Computed values

| Compound | Symmetry | Method | Result |
|---|---|---|---|
| orthorhombic CuGe2P3 | Imm2 | GGA-PBEsol | unit cell volume (Z = 2) 227.9 Å³ |
| cubic C3NZr4 | Pm-3m | PET-OMAD-S (machine-learned potential) | unit cell volume (Z = 1) 99.72 Å³; volume per atom 12.46 Å³ |
| hardystonite (Ca2O7Si2Zn) | - | PBE0 | unit cell volume (24 atoms) 307.2 Å³ |
| orthorhombic CuO4Sn3 | Pmm2 | rVV10 | unit cell volume 144.7 Å³; number of atoms in the cell 8 |
| orthorhombic Pd2SiSn | Pmn21 | GGA-PBEsol | unit cell volume (8 atoms) 133.8 Å³ |
| PrHf3F15 | R3m | r2SCAN meta-GGA | unit cell volume (hexagonal axes) 804.8 Å³; number of atoms in the cell 57 |
| SrNi2Si2 | I4/mmm | r2SCAN meta-GGA | unit cell volume (Z = 2) 167.6 Å³ |
| monoclinic F6FeOSb | Cc | PBE+U | unit cell volume (36 atoms) 576.0 Å³; volume per atom 16.00 Å³ |
| monoclinic NbNiO4 | P2/c | MACE-MPA-0 (machine-learned potential) | unit cell volume (12 atoms) 132.9 Å³ |
| La2Ru3Pt3B4 | P6/mmm | GGA-PBEsol | unit cell volume 165.0 Å³; number of formula units Z 1; volume per atom 13.75 Å³ |
| tetragonal N3Ti2Zr | I4/mmm | GGA-PBEsol | unit cell volume (Z = 2) 123.4 Å³ |
| orthorhombic PtSi3Sr | Fmm2 | SG4 | unit cell volume (Z = 4) 361.5 Å³ |